First-principles data

VCoNiPt (space group Pmmm, #47) | DFT-r2SCAN | calculated band gap: 0.00 eV
HfTe₂S₆ (space group C2/m, #12) | r²SCAN+rVV10 | in-plane electron mass: 0.29 m₀ | electron density-of-states effective mass: 1.0 m₀ | effective DOS N_c (T = 300 K): 2.6e+19 cm^-3 | energy separation to the next conduction band: 0.21 eV | hole effective mass m_p*: 0.48 m₀ | hole eff. mass (in-plane): 0.34 m₀
NbIr₂ (space group P6/mmm, #191) | BLYP | formation energy from the elements: -0.31 eV per atom
LiHfZrIr2CuSn2 (space group R3m) | DFT-HSE06 | calculated band gap: 1.03 eV
LiTl₂ScBr₆ (space group P2₁/c, #14) | r²SCAN+rVV10 | calculated lowest direct bandgap: 3.12 eV | bandgap calculated with spin–orbit coupling (SOC): 2.97 eV
Ca₂Ir₂GaAl (space group Ibam, #72) | DFT-r2SCAN | B_0: 80 GPa
Y₂ScZrO₅N (space group R3m, #160) | DFT-HSE06 | calculated lowest direct bandgap: 3.27 eV
rhombohedral BaBiO₃ (0001), terminated by a half-occupied layer of Bi over BaO₃ | DFT-r2SCAN | mean of the two principal surface stresses (tension positive): 1.1 N/m
YSc₂Mg (space group P4/mmm, #123) | DFT-r2SCAN | reflectance at a wavelength of 450 nm: 52 % | reflectance at a wavelength of 550 nm: 56 % | reflectance at a wavelength of 633 nm: 56 % | reflectance at a wavelength of 650 nm: 56 %
Ca₂Ir₃CuGe₄ (space group P-4m2, #115) | DFT-r2SCAN | unscreened Drude ħω_p: 4.18 eV | minimum Drude plasma frequency over polarization directions: 2.84 eV | lowest plasmon energy: 16.81 eV | Q_LSP (−ε′/ε″) at 633 nm: 1.1 | solar absorptance α_s (opaque): 34 % | luminous transmittance T_lum for a 10 nm thin film: 41 %
NaLiMoCl₆ (space group P-31c, #163) | r²SCAN+U | local magnetic moment on Mo: 1.47 Bohr magnetons
KO₃ (space group I4/mcm, #140) | DFT-r2SCAN | mean Bader charge on potassium atoms: 0.88 e | mean Bader charge on oxygen atoms: -0.29 e